Calculated properties

rev-vdW-DF2 run on Sn2Se3Te [P3m1] finished: unit-cell volume = 164.6 Å³, number of formula units Z = 1
SevenNet-l3i5 (machine-learned potential) run on Sc3SnN2 [P63/mmc] finished: unit cell volume (12 atoms) = 187.2 Å³
PBEsol run on TiV2NbO8 [Cmmm, No. 65] finished: volume of the unit cell (24 atoms) = 249.8 Å³
r2SCAN+rVV10 run on Zr2CoIr3In2 [C222, No. 21] finished: unit cell volume = 264.3 Å³, number of formula units Z = 2
LDA run on Ca2Bi2Se5 [P-3m1, No. 164] finished: cell volume (9 atoms) = 235.7 Å³
rVV10 run on C3H4I2O2 [P2_1/c, No. 14] finished: cell volume V = 704.1 Å³, number of formula units Z = 4, volume per atom = 16.00 Å³
HSE06 run on VCo3S4 [P-43m, No. 215] finished: cell volume (8 atoms) = 132.7 Å³, volume per atom = 16.59 Å³
r²SCAN run on Zr2PdSi2 [Immm, No. 71] finished: cell volume (10 atoms) = 169.9 Å³, volume per atom = 16.99 Å³
r²SCAN run on Sc3HfPt4 [Pmmm, No. 47] finished: volume of the unit cell (Z = 1) = 143.6 Å³, volume per atom = 17.95 Å³
LDA run on Ge finished: conventional cell volume = 177.4 Å³, number of atoms in the cell = 8
PBEsol run on Sr2CdP2 [P3m1, No. 156] finished: unit-cell volume = 139.1 Å³, number of atoms in the cell = 5
r²SCAN run on Sc3InN4 [C2/c, No. 15] finished: cell volume V = 374.2 Å³, number of formula units Z = 4